DFT results

Te in P3121, -1% uniaxial strain along [0001] by DFT (PBEsol) (remark: doubtful: it relaxed to a cell whose proportions differ from the given one's by over 8%) -> lowest optical phonon at the zone centre (negative if imaginary) 82.37 cm⁻¹
Co5Al4Ge in P4/mmm, spins alternating (100) planes by DFT (PBEsol) -> volume 11 Å³ per atom
rhombohedral Sc3TlCs2F12 in R-3m by DFT (r2SCAN) -> electron mass (in the ab plane) 3.7 m_e
monoclinic Zn2SeO3Cl2 in P21/c by hybrid DFT (HSE06) -> calculated layer band gap 5.93 eV